First-principles data

r²SCAN run on hexagonal PdCa6Ge2 (space group P-62m) finished: hull distance = 104 meV/atom, cohesive energy of the solid = 3.27 eV atom⁻¹, DOS at EF = 0.78 per eV per atom, Sommerfeld parameter γ from the bare DOS at EF = 16.56 mJ/(mol K²), volumetric mass density = 3.28 g/cm3
PBEsol+DMFT run on CoPt2Al4 (space group R-3m), +1.2% biaxial strain in the (0001) plane finished: γel = 3.024 mJ/(mol K²)